Compound  Space group  System  Theory  Median mean free path of heat-carrying phonons [nm]  Thermal-conductivity-weighted median phonon group velocity [km/s]  Median phonon scattering time for heat-carrying modes [ps]
Ca2BiGaO6  P21/c  at 300 K  r²SCAN  27  3.2  6.7
Na5PaS5  C2/m  at 600 K  r²SCAN  12  2.2  5.2
BaMg3Sn2  C2/m, No. 12  T/K = 300  r²SCAN  31  2.1  13
BaO6SnTe  P312, No. 149  T/K = 300  r²SCAN  29  2.5  13
SScSe  P-1, No. 2  T/K = 600  r²SCAN  5.8  2.4  2.4
Li2O8W2Zn  P-1, No. 2  T/K = 300  r²SCAN  16  2.7  5.9
O6PtRuSr  P312, No. 149  T/K = 600  r²SCAN  9.3  2.4  4.3
MgMnN2  R-3m, No. 166  T/K = 300  r²SCAN  49  5.0  9.2
FIrO2  Cc, No. 9  T/K = 300  r²SCAN  61  3.3  17
Cr2Se3  P-31c, No. 163  T/K = 600  r²SCAN  24  2.4  9.0
Cu2O3Sr  Cmmm, No. 65  T/K = 600  r²SCAN  7.9  3.2  2.7
Ho2S3  Pnma, No. 62  T/K = 600  r²SCAN  12  2.3  5.1
Ba3O7Ti2  Fmm2, No. 42  T/K = 300  r²SCAN  41  2.9  12
C4H4CdN10  Pbcn, No. 60  T/K = 300  r2SCAN+rVV10  19  2.5  7.7
AgCrS4Ti  I2_12_12_1, No. 24  T/K = 300  r²SCAN  24  2.2  10
Ba4Fe2I5S4  I4/m, No. 87  T/K = 300  r2SCAN+rVV10  7.9  1.6  6.4